Calculated properties

Crystal	Symmetry	System	Method	Remark	Result
LiBeP	P4/nmm	P vacancy, in the growth that favours it most	r2SCAN with HSE06 band edges	-	formation energy in the +3 charge state with the Fermi level at the valence band maximum 1.59 eV; formation energy in the +2 charge state with the Fermi level at the valence band maximum 0.94 eV; formation energy in the +1 charge state with the Fermi level at the valence band maximum 0.62 eV; formation energy in the 0 charge state with the Fermi level at the valence band maximum 2.35 eV
antiperovskite Sr3SnO	Pm-3m	Sr vacancy, in the growth that favours it most	r2SCAN+rVV10 with HSE06 band edges	-	formation energy in the 0 charge state with the Fermi level at the valence band maximum 0.54 eV; formation energy in the -1 charge state with the Fermi level at the valence band maximum 0.54 eV; formation energy in the -2 charge state with the Fermi level at the valence band maximum 0.55 eV
AlVO₄	I4̄	point defect Mg_Al, growth conditions giving the lowest defect formation energy	r2SCAN with HSE06 band edges	further charges may be stable	formation energy in the 0 charge state with the Fermi level at the valence band maximum 2.21 eV; formation energy in the -1 charge state with the Fermi level at the valence band maximum 3.97 eV
M-type HoTaO₄	-	point defect Taᵢ, growth conditions giving the lowest defect formation energy	r2SCAN with HSE06 band edges	-	formation energy in the +5 charge state with the Fermi level at the valence band maximum -12.65 eV; formation energy in the +4 charge state with the Fermi level at the valence band maximum -9.44 eV; formation energy in the +3 charge state with the Fermi level at the valence band maximum -6.52 eV; formation energy in the +2 charge state with the Fermi level at the valence band maximum -2.92 eV; formation energy in the 0 charge state with the Fermi level at the valence band maximum 5.04 eV
CaMgSe₂	R3̄m	point defect F_Se, growth conditions giving the lowest defect formation energy	r2SCAN with HSE06 band edges	-	formation energy in the +1 charge state with the Fermi level at the valence band maximum -1.09 eV; formation energy in the 0 charge state with the Fermi level at the valence band maximum 2.00 eV; formation energy in the -1 charge state with the Fermi level at the valence band maximum 5.12 eV
wurtzite GaSb	P6₃mc	point defect O_Sb, growth conditions giving the lowest defect formation energy	r2SCAN+rVV10 with HSE06 band edges	further charges may be stable	formation energy in the +1 charge state with the Fermi level at the valence band maximum 2.62 eV; formation energy in the 0 charge state with the Fermi level at the valence band maximum 2.84 eV; formation energy in the -1 charge state with the Fermi level at the valence band maximum 2.88 eV; formation energy in the -2 charge state with the Fermi level at the valence band maximum 3.79 eV; formation energy in the -3 charge state with the Fermi level at the valence band maximum 4.70 eV
RbCdCl₃	Pnma	point defect In_Cd, growth conditions giving the lowest defect formation energy	r2SCAN+rVV10 with HSE06 band edges	further charges may be stable	formation energy in the +1 charge state with the Fermi level at the valence band maximum -2.86 eV; formation energy in the 0 charge state with the Fermi level at the valence band maximum 0.81 eV; formation energy in the -1 charge state with the Fermi level at the valence band maximum 4.38 eV
orthorhombic LaGaO₃	-	point defect Ga_La, growth conditions giving the lowest defect formation energy	r2SCAN with HSE06 band edges	-	formation energy in the 0 charge state with the Fermi level at the valence band maximum 2.10 eV; formation energy in the -1 charge state with the Fermi level at the valence band maximum 6.00 eV; formation energy in the -2 charge state with the Fermi level at the valence band maximum 9.46 eV